| crystal | symmetry | system | theory | remark | result |
|---|---|---|---|---|---|
| β-strontium cyanamide | R3̄m | S incorporated on the N sublattice, at the allowed chemical potentials that minimize its formation energy | r2SCAN with HSE06 band edges | - | E_form at the VBM (q = +1) 1.37 eV; E_form at the VBM (q = 0) 4.17 eV; E_form at the VBM (q = -1) 6.51 eV |
| CdPb₃SSe₃ | Amm2 | ordered Pm structure | HSE06 | - | absorption edge at α = 10 μm⁻¹ 2.016 eV; reflectivity at 589 nm 43.09 %; n at 589 nm 4.740; extinction coefficient κ (λ = 589 nm) 0.606; n at 193 nm 0.982; extinction coefficient κ (λ = 193 nm) 1.594 |
| ScPdAuGa | F4̄3m | - | r2SCAN | - | density of states at the Fermi level with spin-orbit coupling 0.44 per eV per atom |
| Co₇Ni₃ | C2/m | - | PBEsol | without LO-TO splitting | top zone-centre optical mode 276 cm^-1 |
| CoRu4Al5 | P4/mmm | - | r2SCAN | - | magnetic moment 0.00 Bohr magnetons per atom |
| MgCdZn₂Se₄ | I4̄2m | holes | HSE06+SOC | - | Seebeck coefficient α for a doping density of 1e+18/cm³ at 300 K 513 μV/K; Seebeck coefficient α for a doping density of 1e+19/cm³ at 300 K 321 μV/K; Seebeck coefficient α for a doping density of 1e+20/cm³ at 300 K 152 μV/K; Seebeck coefficient α for a doping density of 1e+21/cm³ at 300 K 50 μV/K |
| In₄Sb₃ | R3m | - | r2SCAN+rVV10 | - | density 6.05 g cm⁻³; ΔE vs. competing phases 70 meV atom⁻¹; energy of cohesion 2.80 eV atom⁻¹; total density of states (TDOS) at EF 0.28 per eV per atom |
| MgPdPt2O6 | Cmmm | - | r2SCAN | - | specific isochoric heat capacity cv at T = 298 K 0.290 J/g·K |
| Cs₂K₃NaBr₆ | C2/m | - | r2SCAN+rVV10 | - | cell volume per atom 37.6 Å³/atom |
| Pt₃AgAu₂ | P3̄m1 | - | r2SCAN | - | color coordinate L* 83; color coordinate a* 0.00; color parameter b* 4; CIE 1976 a,b chroma 4 |
| Rh₂CuAl₈ | C2/m | - | HSE06 | doubtful: it includes the strain energy of another functional's geometry | formation enthalpy -0.57 eV atom⁻¹ |
| Ce₂PbAt₂ | P3̄m1 | - | HSE06 | - | calculated 1L band gap 0.61 eV |
| Ca3N2 | R-3c | Si on N's site | r2SCAN with HSE06 band edges | - | ZPL for capture of a valence-band hole (initial charge state -1) 1.19 eV; dFC (hole capture, initial charge state -1) 0.38 eV; ⟨ħω⟩ (h⁺ capture, initial q = -1) 45 meV; peak emission energy Eem for hole capture at charge -1 (if radiative) 0.81 eV |
| ErMoO₄Cl | C2/m | H at an interstitial site | r2SCAN with HSE06 band edges | - | photoluminescence linewidth at 300 K for recombination of a valence-band hole with the defect in charge state 0 0.75 eV |
| PdTi4S8 | C2/m | - | r2SCAN | metallic, and in good metals electrons carry most of the heat | bulk/shear modulus ratio 1.80; speed of sound (longitudinal) 5.38 km s⁻¹; shear sound velocity 3.04 km s⁻¹; mean sound velocity vm 3.38 km s⁻¹; ΘD 380 K; minimum lattice thermal conductivity κ_min 0.91 W m-1 K-1 |
| Ba₂Mg₉In₃ | C2/c | - | r2SCAN | - | mean Ba Bader volume 30.7 Å^3; mean Mg Bader volume 14.4 Å^3; mean In Bader volume 57.0 Å^3 |
| YHfN₂(101̄4) surface | R3̄m | - | r2SCAN | on (10−14), N next to Y, H to N and Y | Ea(NH₃* dissociation, r2SCAN) 0.59 eV; DFT-r2SCAN transition-state energy for bond cleavage in NH₃ -0.19 eV |
| FeCrO₃ | R32 | - | r2SCAN+U | - | cell volume per atom 9.9 Å³/atom |
| Ba₂ZnRuO₆ | Fm3̄m | - | r2SCAN | - | average spin moment ms per Ru site including the moments it induces 1.98 Bohr magnetons |
| Sr₂ZnO₃ | Pnma | O self-interstitial | r2SCAN with HSE06 band edges | further charges may be stable | photoluminescence linewidth at 300 K for recombination of a valence-band hole with the defect in charge state -2 0.59 eV |
| PaSb2 | P4/nmm | - | rev-vdW-DF2 | - | magnetic moment 0.00 Bohr magnetons per atom |
| CaCoIr | Imma | - | r2SCAN | - | reflectance (λ = 450 nm) 58 %; reflectance (λ = 550 nm) 59 %; reflectance (λ = 633 nm) 59 %; reflectance (λ = 650 nm) 59 % |
| corundum-type In2O3 | R-3c | +0.75% biaxial strain in the (11-20) plane | r2SCAN | - | static dielectric constant ε0 12.3 |
| Cs₅I₄Cl | Immm | - | r2SCAN+rVV10 | - | mean Cs Bader volume 42.0 Å^3; mean I Bader volume 63.1 Å^3; mean Cl Bader volume 43.5 Å^3 |
| ZnIn4P4S | R3m | - | G₀W₀@r2SCAN (with r2SCAN's spin-orbit coupling added) | - | smallest direct bandgap in single-shot GW (G₀W₀) with spin–orbit effects 1.37 eV; calculated minimum direct gap minus fundamental gap from G0W0 with spin-orbit coupling 0.00 eV |
| KNa2BiCl6 | R3 | - | r2SCAN shifted to the HSE06 gap+SOC | - | static refractive index n(0) 1.80; ε∞ 3.25; n at 589 nm 1.87; long-wavelength Δn 0.013; Δn(589 nm) 0.017; V-number 17 |
| LaAgOTe | P4/nmm | - | r2SCAN | - | ε∞ 7.46; vibrational part of the static dielectric constant 12.1; refractive index n 2.73; birefringence 0.057; normal-incidence reflectance below the band gap 0.215; optical polarizability 14.6 Å³ per formula unit |
| ScGa₃N₄ | Cm | Sc monovacancy | r2SCAN with HSE06 band edges | further charges may be stable | N_unpaired (q = -3) 0.00 |
| Gd₃NCl₆ | P1̄ | - | HSE06 | - | calculated minimum direct energy gap 4.98 eV |
| Zr₅Ti₇O₂₄ | Pc | Eu incorporated on the Zr sublattice, 2a position with (x, y, z) = (0.78, 0.25, 0.72) | r2SCAN with HSE06 band edges | further charges may be stable | N_unpaired (q = +2) 3; N_unpaired (q = +1) 4; N_unpaired (q = 0) 5; N_unpaired (q = -1) 6; N_unpaired (q = -2) 7 |
| Mg₂Au₅ | C2/c | - | r2SCAN | - | mean interband ε″ (800–2500 nm) 55 |
| cubic VN(100)/perovskite LaLuO₃(100) interface | - | - | r2SCAN+rVV10 with HSE06 band edges | this method failed a lab check: a barrier's change between two metals on one substrate | φBn 3.04 eV; φBp 3.51 eV |